DFT results

When LiAlAs2O7 (#5) is calculated with r2SCAN+rVV10, the volume is 10.7 Å³/atom.
We ran DFT (PBE) on OsIrBe2 (#225) and found that its volume is 11.0 Å³/atom.
When ScMgCuP2 (#156) is calculated with r2SCAN meta-GGA, the volume is 17.6 Å³/atom.
When B2AsSb (#115) is calculated with DFT (PBE), the volume is 16.2 Å³/atom.